Simulation summary

crystal & symmetry & system & theory & result \\
\hline
monoclinic VTe$_{2}$ & C2/m & (001) face, Te-terminated, with V beneath & r2SCAN+rVV10 & local magnetic moment of the topmost V atoms 1.55 μB \\
groatite (NaCaMn$_{2}$(HPO$_{4}$)$_{2}$(PO$_{4}$)) & - & (010) face, terminated by half a layer of H$_{4}$O$_{4}$, with Na beneath & r2SCAN+U & local magnetic moment of the topmost Mn atoms 4.12 μB \\
monoclinic Nb$_{3}$MoO$_{8}$ & Cm & (010) face, Nb$_{3}$MoO$_{8}$-terminated, with Nb$_{3}$MoO$_{8}$ beneath & r²SCAN & local magnetic moment of the topmost Mo atoms 1.51 μB \\
BaCr2As2 & I4/mmm & (103) surface, ending in Cr over As & r²SCAN & local magnetic moment of the topmost Cr atoms 3.38 μB \\
VO & Pmmn & (010) surface, ending in VO over VO & r2SCAN+U & local magnetic moment of the topmost V atoms 2.17 μB \\
tetragonal BaTi$_{2}$As$_{2}$O & P4/mmm & (001) face, terminated by half a layer of Ba, with As beneath & r²SCAN & local magnetic moment of the topmost Ti atoms 0.44 μB \\
monoclinic CuMn(PO$_{4}$)$_{2}$ & P2$_{1}$/m & (010) face, O-terminated, with O, CuMnP$_{2}$O$_{4}$ and 2 O beneath & r²SCAN & local magnetic moment of the topmost Cu atoms 0.69 μB; local magnetic moment of the topmost Mn atoms 2.54 μB \\
MnP-type FeAs & Pnma & (001) face, As-terminated, with Fe beneath & r²SCAN & local magnetic moment of the topmost Fe atoms 2.79 μB \\